First-principles data

| formula | space group | method | volume of the conventional unit cell (Z = 4) [Å³] |
|---|---|---|---|
| Pb2C | I-4m2 | DFT (r2SCAN) | 299.5 |